bismuth magnesium oxide Bi4MgO8 (No. 2)
functional: DFT (r2SCAN)
energy above hull: 89 meV/atom
cohesive energy: 3.96 eV/atom
density: 8.29 g/cm³
formation energy with spin-orbit coupling: -1.235 eV/atom

C10H18N8S2 (C2/c)
functional: r²SCAN+rVV10
energy above hull: 247 meV/atom
cohesive energy: 4.31 eV/atom
density: 1.47 g/cm³